Calculated properties

r²SCAN+U gives Al<sub>2</sub>MoO<sub>6</sub> [P4<sub>2</sub>/mnm] a bulk modulus of 235 GPa. SevenNet-0 (machine-learned potential) predicts that Li<sub>2</sub>BiAsO<sub>6</sub> [C2] has a bulk modulus of 75 GPa. DFT-LDA gives CdPb<sub>4</sub>S<sub>5</sub> [Immm] a bulk modulus of 68 GPa. r²SCAN+U+rVV10 predicts that CuPd(HCO<sub>3</sub>)(NO<sub>3</sub>)<sub>3</sub> [P-1] has a bulk modulus of 27 GPa. r2SCAN meta-GGA gives YSc<sub>2</sub>PtAu<sub>2</sub>In<sub>3</sub> [Amm2] a bulk modulus of 105 GPa. r²SCAN+rVV10 gives Pd<sub>8</sub>IrSe<sub>15</sub> [P1] a bulk modulus of 92 GPa. r2SCAN meta-GGA gives Cu<sub>2</sub>Cr<sub>3</sub>SbS<sub>8</sub> [R-3m] a bulk modulus of 93 GPa. GGA-PBEsol predicts that Pr<sub>2</sub>PdSnO<sub>7</sub> [Imma] has a bulk modulus of 178 GPa.